Within r2SCAN+rVV10 shifted to the HSE06 gap, CsMg4Sb3 in P4/mmm is found to have an ordinary refractive index at 589 nm of 3.31 and an index of refraction for c-polarized light (589 nm) of 3.34. Within r²SCAN, LiCa2NpO6 in R3 is found to have a Vzz(Li) of 0.048 ×10²¹ V/m², an asymmetry parameter of the electric field gradient at Li of 0.00, a Li quadrupolar coupling constant CQ (absolute value) of 0.046 MHz, a highest nuclear quadrupole resonance frequency of lithium of 0.023 MHz, a Vzz(Np) of 13.6 ×10²¹ V/m² and an asymmetry parameter of the electric field gradient at Np of 0.00. Neutral interstitial lithium (Li_i) in La2NiGeO6 in C2/m (30-atom cell) was studied in PBEsol+DMFT (remark: not the ground state), where its largest local d moment surviving at long times in the paramagnet equals 1.877 μB and its largest equal-time local magnetic moment of any d shell equals 1.918 μB. Tl5PbSi3 in P21/m was studied in r²SCAN, where its heat of formation equals 0.03 eV atom⁻¹. BaCrN2 in I-42d (double counting: following, bands: r2scan, kelvin: 600) was studied in r2SCAN+DMFT at 600 K, where its proportion of states on the magnetic ions at the poorer edge of the DMFT band gap, defined as 0 if the gap is absent or set by a broad band equals 0.00 %. Within r²SCAN, RuGa2 in Fddd is found to have a Ru 4d electron count per atom (filled states) of 7.5, an occupied Ru 4d band centre relative to the VBM of -2.64 eV, a Ga 4s electron count per atom (filled states) of 1.0, an occupied Ga 4s band centre relative to the VBM of -7.26 eV, a Ga 4p electron count per atom (filled states) of 2.0 and an occupied Ga 4p band centre relative to the VBM of -4.62 eV. an Im-3m Mo(100)/R-3m B(01-12) Schottky contact was studied in r2SCAN+rVV10 with HSE06 band edges (remark: this method failed a lab check: a barrier's change between two metals on one substrate), where its electron Schottky barrier equals 1.26 eV and its hole Schottky barrier equals 0.79 eV. ScNi2P2 in I4/mmm was studied in r²SCAN, where its bulk elastic modulus equals 170 GPa.